Task: estimate the r2SCAN+rVV10 result for triclinic C25H31O2Rh (P1, no. 1).
Answer: energy above hull (E_hull) 138 meV atom⁻¹, cohesion energy 4.81 eV atom⁻¹ and crystal density 1.57 g/cc

Q: What does r2SCAN give for Ca2TeF2 (I4/mmm)?
A: The energy above hull (E_hull) is 42 meV atom⁻¹, the cohesion energy is 4.91 eV atom⁻¹, the crystal density is 4.18 g/cc and the spin-orbit-corrected formation energy per atom is -3.271 eV atom⁻¹.

Task: estimate the r2SCAN+rVV10 result for cubic cesium barium cadmium chloride Cs2BaCdCl6 (Fm-3m, no. 225).
Answer: energy above hull (E_hull) 62 meV atom⁻¹, cohesion energy 3.55 eV atom⁻¹ and crystal density 3.53 g/cc

Task: estimate the r2SCAN+rVV10 result for orthorhombic C15H11NS (Cmc2_1, no. 36).
Answer: energy above hull (E_hull) 261 meV atom⁻¹, cohesion energy 5.22 eV atom⁻¹ and crystal density 1.43 g/cc